| formula | symmetry | functional | electron effective mass [electron masses] |
|---|---|---|---|
| CaZn2Ga2N4 | Cm, #8 | DFT (PBEsol) | 0.16 |